{"formula": "Ta2CrRu", "sg": "Fm-3m", "case": "neutral antisite ruthenium on the tantalum sublattice, 32-atom cell, from the pure elements", "xc": "MS-PBEl", "remark": "doubtful: it includes the strain energy of another functional's geometry", "ΔEf [eV]": 1.77}
{"formula": "gamma-Au5Zn8", "sg": "I-43m", "case": "(100) surface, ending in Au2Zn4 over Au2Zn4", "xc": "r2SCAN meta-GGA", "work function Φ [eV]": 4.40}
{"formula": "BaMgZnGa2", "sg": "C2", "xc": "MACE-MPA-0 (machine-learned potential)", "modulus of rigidity (Hill average) [GPa]": 22.45, "Hill-averaged Young's modulus [GPa]": 55.93, "largest normal-mode wavenumber at the simulation cell's Brillouin-zone center [cm-1]": 226.8, "ΔE relative to the I-4m2 configuration [meV per atom]": -4.401, "ν_VRH": 0.245, "aggregate compressional wave velocity VP [km/s]": 3.661}
{"formula": "Sr3In2Bi3", "sg": "Cmcm", "xc": "r²SCAN+rVV10", "average QTAIM charge of Sr [e]": 1.35, "average QTAIM charge of In [e]": -0.32, "average QTAIM charge of Bi [e]": -1.14}